Within hybrid DFT (HSE06), Al2Co2Ir2FeHf [P-4m2, tetragonal] is found to have a unit cell volume of 111.6 Å³ and a number of atoms in the cell of 8.

ZrSc2O5 [P-1, triclinic] was studied in DFT (r2SCAN), where its unit cell volume equals 377.0 Å³, its number of atoms in the cell equals 32 and its volume per atom equals 11.78 Å³.

B2NP [P-6m2, hexagonal] was studied in PET-OMat-S+D3(BJ) (machine-learned potential), where its unit cell volume equals 51.76 Å³ and its number of formula units Z equals 1.

Within DFT (r2SCAN), ZrO(CO3) [P21/c] is found to have a cell volume V (Z = 4) of 288.2 Å³.